First-principles data

We ran MACE-MPA-0 (machine-learned potential) on PbZrO3 [Cmcm] and found that its unit cell volume (Z = 8) is 585.2 Å³.
We ran r2SCAN on CoRhAl6 [#187] and found that its unit cell volume (Z = 1) is 116.1 Å³.
We ran GFN1-xTB (tight binding) on InGa5Al2N8 [#119] and found that its unit cell volume is 423.3 Å³, its number of atoms in the cell is 32 and its volume per atom is 13.23 Å³.
We ran PET-OMAD-S (machine-learned potential) on Mg2Ga [#194] and found that its unit cell volume is 121.5 Å³ and its number of formula units Z is 2.
When MnCo3 [Pm-3m] is calculated with LAK, the unit cell volume (4 atoms) is 50.71 Å³.
We ran SCAN on CsSmCdSe3 [#63] and found that its unit cell volume is 781.2 Å³ and its number of formula units Z is 4.
We ran r2SCAN on Sc3AlO6 [R-3] and found that its unit cell volume (hexagonal axes, 60 atoms) is 656.4 Å³ and its volume per atom is 10.94 Å³.
When PbAlIO6 [P312] is calculated with r2SCAN, the unit cell volume (9 atoms) is 121.1 Å³ and the volume per atom is 13.46 Å³.
When Na2B2O3(OH)2 [#13] is calculated with HSE06, the unit cell volume (22 atoms) is 219.3 Å³.
We ran r2SCAN on Zr6RuBiSe [#174] and found that its unit cell volume (Z = 1) is 190.8 Å³.
When LaCu2Si2 [#139] is calculated with r2SCAN, the unit cell volume (Z = 2) is 170.3 Å³ and the volume per atom is 17.03 Å³.
We ran rev-vdW-DF2 on Li3Al2 [#166] and found that its unit cell volume (hexagonal axes, 15 atoms) is 240.5 Å³.
When CsKCd2P2 [#164] is calculated with r2SCAN+rVV10, the unit cell volume (6 atoms) is 177.1 Å³ and the volume per atom is 29.51 Å³.
When Cs [Im-3m] is calculated with PBE, the unit cell volume is 233.1 Å³ and the number of atoms in the cell is 2.
We ran r2SCAN+rVV10 on moganite (SiO2) [C2/c] and found that its unit cell volume (36 atoms) is 437.4 Å³.
We ran optB88-vdW on Ta6InSn [#200] and found that its unit cell volume (Z = 1) is 150.5 Å³.
We ran GAM on Ag3Ga [#187] and found that its unit cell volume (Z = 1) is 73.91 Å³.
When Al4PAs2Sb [#82] is calculated with SevenNet-0+D3(BJ) (machine-learned potential), the unit cell volume (16 atoms) is 373.1 Å³.
When MgCd2Sn2Se5 [#166] is calculated with r2SCAN, the unit cell volume (hexagonal axes, Z = 3) is 727.1 Å³ and the volume per atom is 24.24 Å³.
When KBe2BO3F2 [#155] is calculated with LDA, the unit cell volume (hexagonal axes) is 290.7 Å³ and the number of atoms in the cell is 27.
When Mg [#225] is calculated with PET-OMat-S (machine-learned potential), the unit cell volume is 91.40 Å³ and the number of atoms in the cell is 4.
When CrPd8 [I4/mmm] is calculated with PBEsol (remark: not the ground state), the unit cell volume (18 atoms) is 257.8 Å³ and the volume per atom is 14.32 Å³.
When CoNiAl2 [#123] is calculated with LDA, the unit cell volume is 44.29 Å³ and the number of formula units Z is 1.
When ordered Ga0.75Al0.25As [#25] is calculated with PET-MAD-S 1.6 (machine-learned potential), the unit cell volume is 182.7 Å³ and the number of atoms in the cell is 8.
When ordered Hf0.5Ti0.5F4 [#3] is calculated with SevenNet-l3i5+D3(BJ) (machine-learned potential), the unit cell volume (10 atoms) is 146.0 Å³ and the volume per atom is 14.60 Å³.
We ran SevenNet-0 (machine-learned potential) on CoRh2Se4 [#12] and found that its unit cell volume (Z = 2) is 247.8 Å³ and its volume per atom is 17.70 Å³.
When Hf2TiVTe8 [C2/m] is calculated with r2SCAN+D3(BJ), the unit cell volume (Z = 2) is 681.4 Å³.
We ran r2SCAN+D3 on Ce6Si4S17 [P-1] and found that its unit cell volume (Z = 2) is 1260 Å³.
We ran PBE on Ta3GeSi5 [C2] and found that its unit cell volume is 269.1 Å³ and its number of atoms in the cell is 18.
We ran MACE-MPA-0 (machine-learned potential) on HfV [#187] and found that its unit cell volume is 36.09 Å³ and its number of atoms in the cell is 2.
We ran AM05 on Zn2AlPN4 [#82] and found that its unit cell volume (16 atoms) is 166.4 Å³.
When Mn4PtO5 [#10] is calculated with PBE+U, the unit cell volume is 266.4 Å³ and the number of atoms in the cell is 20.